DFT results

formula; space group; functional; result
Ho2CuGe4O12; P-1; r2SCAN+U; site-projected moment m(Cu), neglecting 4f moments 0.74 μB
orthorhombic DyFe4Si2; Pnnm, orthorhombic; DFT (r2SCAN); "site-projected moment m(Dy), neglecting 4f moments -0.10 μB; site-projected moment m(Si), neglecting 4f moments -0.07 μB"
Nd2Fe15Al2; R-3m; DFT (r2SCAN); "site-projected moment m(Nd), neglecting 4f moments -0.35 μB; site-projected moment m(Al), neglecting 4f moments -0.15 μB"
trigonal CsErVBr6; P312, trigonal; r2SCAN+U+rVV10; site-projected moment m(V), neglecting 4f moments 2.59 μB